Computed values

Sr2NbHO3 (Immm)
functional: DFT-r2SCAN
volume of the conventional unit cell (14 atoms): 198.4 Å³

GaAl3N3P (Amm2)
functional: PET-OMat-S (machine-learned potential)
volume of the conventional unit cell (16 atoms): 208.2 Å³

CoAg2CuIn2 (P3m1)
functional: PET-OMat-S (machine-learned potential)
volume of the conventional unit cell (6 atoms): 101.8 Å³

AgCu5Ge5BO18 (P1)
functional: r2SCAN+U
volume of the conventional unit cell: 491.7 Å³
number of atoms in the cell: 30
volume per atom: 16.39 Å³

LaYSc2Au4Ga4 (C2/m)
functional: PET-OMAD-S (machine-learned potential)
volume of the conventional unit cell (Z = 2): 474.5 Å³
volume per atom: 19.77 Å³

La3SiN4F (Pnma)
functional: DFT-r2SCAN
volume of the conventional unit cell: 530.6 Å³
number of atoms in the cell: 36

Ga3N2P (I-4m2)
functional: DFT-PBEsol
volume of the conventional unit cell (Z = 2): 167.0 Å³

Nb4ZnC3 (R-3m)
functional: DFT-r2SCAN
volume of the conventional unit cell (hexagonal axes, Z = 3): 309.1 Å³